Formula & Space group & Functional & Net magnetic moment [μB/atom] \\
\hline
Ba2Ru3O10 & C2/m & r²SCAN & 0.0 \\